DFT results

Q: What does r2SCAN+U give for the (100) surface of CoNb2O6 (space group Pbcn) (ending in half a plane of Co over O, from the bulk band edges)?
A: The surface ionization energy is 5.4 eV.

Q: What does HSE06 hybrid DFT give for a (001) slab of In2AlAs3 (space group I-4m2) (terminated by a half-occupied layer of In, with As and Al beneath, from the bulk band edges)?
A: The surface ionization energy is 5.0 eV.

Task: estimate the HSE06 hybrid DFT result for a (100) slab of CoTi2O2(PO4)2 (space group P21/c) (terminated by a half-occupied layer of Co, with O beneath, from the bulk band edges).
Answer: surface ionization energy 7.9 eV

Q: What does DFT (PBEsol) give for a (010) slab of ferrous pyrophosphate (space group C2/m) (8.0 Å thick)?
A: The surface ionization energy is 4.9 eV.

Q: What does r2SCAN+rVV10 give for a (100) slab of BaZnGeSe4 (space group Ama2) (terminated by a half-occupied layer of Ba, with Se beneath, from the bulk band edges)?
A: The surface ionization energy is 4.3 eV.

Task: estimate the HSE06 hybrid DFT result for a (101) slab of CuRhSiS4 (space group Imma) (terminated by a half-occupied layer of Si, with Cu beneath, from the bulk band edges).
Answer: surface ionization energy 6.0 eV

Task: estimate the r2SCAN meta-GGA result for a (11-20) slab of LiSr3RuO6 (space group R-3c) (terminated by 2 Sr, with 2 O beneath, from the bulk band edges).
Answer: surface ionization energy 3.2 eV

Task: estimate the r2SCAN meta-GGA result for a (001) slab of Ca2CrN3 (space group P-1) (N-terminated, with Ca beneath, from the bulk band edges).
Answer: surface ionization energy 4.0 eV

Task: estimate the r2SCAN meta-GGA result for a (100) slab of Ba2Y3Si2O8F5 (space group Pba2) (F-terminated, with O beneath, from the bulk band edges).
Answer: surface ionization energy 6.7 eV

Task: estimate the MS2 result for a (110) slab of CsZnI3 (space group C2/m) (8.2 Å thick).
Answer: surface ionization energy 6.2 eV

Task: estimate the r2SCAN+rVV10 result for a (001) slab of Sr4As2O (space group I4/mmm) (Sr-terminated, with As beneath, from the bulk band edges).
Answer: surface ionization energy 3.6 eV

Q: What does r2SCAN meta-GGA give for a (101) slab of Sr2Fe2OSe2F2 (space group I4/mmm) (terminated by a half-occupied layer of Fe, with Se beneath, from the bulk band edges)?
A: The surface ionization energy is 4.1 eV.

Q: What does HLE17 give for a 2D sheet of cobalt(III) chloride (space group C2/m) (number of layers: 2)?
A: The surface ionization energy is 9.0 eV.

Task: estimate the r2SCAN+rVV10 result for a (0001) slab of Bi4As2Se3 (space group P-3m1).
Answer: surface ionization energy 5.9 eV

Q: What does HSE06 hybrid DFT give for a (100) slab of Bi5Nb3O15 (space group Pnc2) (terminated by a half-occupied layer of Bi, with 2 O beneath, from the bulk band edges)?
A: The surface ionization energy is 5.4 eV.

Task: estimate the HSE06 hybrid DFT result for a (001) slab of Ca2Sn3O8 (space group C2/m) (Ca-terminated, with 2 O beneath, from the bulk band edges).
Answer: surface ionization energy 6.7 eV